* (110)-oriented tetragonal CoNi4 surface (I4/m), film 3.9 angstroms in thickness: PBEsol+DMFT electronic specific heat coefficient 144.75 mJ/(mol K²)
* ZrNi2In3 (P6/mmm): PBEsol+DMFT electronic specific heat coefficient 8.142 mJ/(mol K²)
* tetragonal Co3Al4 (I4/mmm): PBEsol+DMFT electronic specific heat coefficient 60.179 mJ/(mol K²)
* orthorhombic WPt (Pmma): r2SCAN meta-GGA lowest optical-branch frequency at the BZ center (negative for an imaginary mode) 88.68 cm-1, mean linear expansion coefficient α at 300 K 6.248 ppm/K, Grüneisen parameter at 300 K 2.287, molar heat capacity at constant pressure and 300 K 49.28 J/(mol K), third-law entropy at 298.15 K 71.68 J/(mol K)
* tetragonal NdRh2B2C (I4/mmm): PBEsol+DMFT electronic specific heat coefficient 4.272 mJ/(mol K²)
* tetragonal Pd4Pt (I4/m): r2SCAN meta-GGA E_hull 4 meV atom⁻¹, cohesive energy of the solid 4.43 eV atom⁻¹, electronic density of states at the Fermi level N(E_F) 1.29 per eV per atom, band-structure Sommerfeld coefficient γ_band 15.20 mJ/(mol K²), D_calc 13.73 g/cm^3, formation energy E_f calculated with spin–orbit coupling (SOC) -0.020 eV atom⁻¹
* La6Sn2BiTe3 (C2/m): r²SCAN+rVV10 E_hull 7 meV atom⁻¹, cohesive energy of the solid 5.03 eV atom⁻¹, electronic density of states at the Fermi level N(E_F) 0.25 per eV per atom, band-structure Sommerfeld coefficient γ_band 7.0 mJ/(mol K²), D_calc 6.56 g/cm^3, formation energy E_f calculated with spin–orbit coupling (SOC) -1.492 eV atom⁻¹
* BaAu4Ge3 (P4/mmm): r2SCAN meta-GGA E_hull 89 meV atom⁻¹, cohesive energy of the solid 3.71 eV atom⁻¹, electronic density of states at the Fermi level N(E_F) 0.41 per eV per atom, band-structure Sommerfeld coefficient γ_band 7.76 mJ/(mol K²), D_calc 10.96 g/cm^3, formation energy E_f calculated with spin–orbit coupling (SOC) -0.287 eV atom⁻¹
* tetragonal RaCo2N2 (I4/mcm): r2SCAN meta-GGA cohesive energy of the solid 4.40 eV atom⁻¹, electronic density of states at the Fermi level N(E_F) 0.21 per eV per atom, band-structure Sommerfeld coefficient γ_band 2.50 mJ/(mol K²), D_calc 7.14 g/cm^3, formation energy E_f calculated with spin–orbit coupling (SOC) -0.301 eV atom⁻¹
* La6Au2N (P21/c): r2SCAN meta-GGA E_hull 20 meV atom⁻¹, cohesive energy of the solid 4.68 eV atom⁻¹, electronic density of states at the Fermi level N(E_F) 0.85 per eV per atom, band-structure Sommerfeld coefficient γ_band 18.09 mJ/(mol K²), D_calc 7.70 g/cm^3, formation energy E_f calculated with spin–orbit coupling (SOC) -0.781 eV atom⁻¹
* tetragonal La2PdCdSb2O2 (P-4m2): PBEsol+DMFT electronic specific heat coefficient 5.016 mJ/(mol K²)
* tetragonal Li13Cr3Mn2Si10HF10 (P4mm): r²SCAN, harmonic upper edge divided by lower edge of the lowest-frequency gap in the r2SCAN phonon spectrum (set to 1 without a gap) 1.01, phonon zero-point energy computed with the r2SCAN functional 60.8 meV atom⁻¹, harmonic vibrational entropy at 298 K from r2SCAN 722 J/(mol K), C_V per unit volume at 298 K (r²SCAN, harmonic) 3.36 MJ/(m³·K)
* rhombohedral W4Rh (R-3m): PBEsol+DMFT electronic specific heat coefficient 14.725 mJ/(mol K²)
* (SiO2)0.87(Al2O3)0.073(La2O3)0.056 glass: r²SCAN+rVV10 (remark: a learned potential made the glass; the cells have voids) vibrational entropy at 300 K 1.82 k_B per atom, zero-point energy 98.6 meV atom⁻¹
* cubic TiWCr2 (Fm-3m): r2SCAN meta-GGA lowest optical-branch frequency at the BZ center (negative for an imaginary mode) 218.2 cm-1, mean linear expansion coefficient α at 300 K 6.497 ppm/K, Grüneisen parameter at 300 K 1.634, molar heat capacity at constant pressure and 300 K 94.04 J/(mol K), third-law entropy at 298.15 K 106.92 J/(mol K)
* triclinic Y3Cu8MgO16 (P1), element: Mg: r²SCAN+U, harmonic ω_upper/ω_lower of the lowest-lying phonon gap (r2SCAN+U, 1 if none) 1, zero-point energy (r2SCAN+U) 66.5 meV atom⁻¹, r2SCAN+U vibrational entropy S_vib at 298 K 512 J/(mol K), r2SCAN+U magnesium phonon band center 202 cm-1, Mg mean force constant ⟨F⟩ from r2SCAN+U 64 N/m, one-dimensional root-mean-square displacement of magnesium at 0 K from r2SCAN+U 0.0615 Å
* MgHf3N4 (R-3m): first-order quasi-harmonic phonons in HSE06 (with r²SCAN's k-mesh correction) average linear thermal expansion coefficient at 300 K (HSE06) 8.1 ppm/K, HSE06 average coefficient of linear thermal expansion between 300 and 1000 K 9.3 ppm/K, HSE06-calculated mean Grüneisen constant at 300 K 1.93, thermal pressure coefficient γ_V at 300 K calculated with HSE06 5.51 MPa/K, Reuss bulk modulus B_R at 300 K (HSE06) 224.4 GPa, isobaric molar heat capacity at 300 K using the HSE06 hybrid functional 159.2 J/(mol K)
* triclinic Ni8Rh6Zn (P-1): r2SCAN meta-GGA E_hull 35 meV atom⁻¹, cohesive energy of the solid 4.78 eV atom⁻¹, electronic density of states at the Fermi level N(E_F) 0.97 per eV per atom, band-structure Sommerfeld coefficient γ_band 34.4 mJ/(mol K²), D_calc 10.45 g/cm^3
* orthorhombic ZrSnO4 (Cmmm): r2SCAN meta-GGA isochoric molar heat capacity at 50 K 13.2 J/(mol K), isochoric molar heat capacity at 100 K 42.6 J/(mol K), isochoric molar heat capacity at 200 K 88.8 J/(mol K), isochoric molar heat capacity at 298 K 113.4 J/(mol K), isochoric molar heat capacity at 600 K 138.6 J/(mol K), isochoric molar heat capacity at 1000 K 145.2 J/(mol K)
* hexagonal PrNiIn (P-62m): r2SCAN meta-GGA vibrational contribution to the entropy at 50 K 19.2 J/(mol K), vibrational contribution to the entropy at 100 K 54.0 J/(mol K), vibrational contribution to the entropy at 200 K 100.2 J/(mol K), vibrational contribution to the entropy at 298 K 129.0 J/(mol K), vibrational contribution to the entropy at 600 K 180.6 J/(mol K), vibrational contribution to the entropy at 1000 K 218.7 J/(mol K)
* Fe5Si3 (Pbam): r2SCAN meta-GGA E_hull 96 meV atom⁻¹, cohesive energy of the solid 4.82 eV atom⁻¹, electronic density of states at the Fermi level N(E_F) 0.52 per eV per atom, band-structure Sommerfeld coefficient γ_band 9.84 mJ/(mol K²), D_calc 6.71 g/cm^3 [lab value: Fe5Si3 (Mn5Si3 type, P63/mcm): density 6.46 g/cm³]
* Cs2CdV2O6Cl2 (Cm): r2SCAN meta-GGA isochoric molar heat capacity at 50 K 109 J/(mol K), isochoric molar heat capacity at 100 K 176 J/(mol K), isochoric molar heat capacity at 200 K 234 J/(mol K), isochoric molar heat capacity at 298 K 264 J/(mol K), isochoric molar heat capacity at 600 K 302 J/(mol K), isochoric molar heat capacity at 1000 K 316 J/(mol K)
* Ni3Ga7 with Fe on 2 of 6 Ni sites and Bi on 7 of 14 Ga sites: r2SCAN meta-GGA (remark: it fails the test of stability) relative formation volume ΔV_f/V_elements -11.8 %, formation enthalpy 0.0859 eV/atom, energy above competing phases 0.32 eV/atom
* tetragonal CaCo2P2 (I4/mmm): r2SCAN meta-GGA E_hull 0.0 meV atom⁻¹, cohesive energy of the solid 4.52 eV atom⁻¹, electronic density of states at the Fermi level N(E_F) 0.44 per eV per atom, band-structure Sommerfeld coefficient γ_band 5.15 mJ/(mol K²), D_calc 5.20 g/cm^3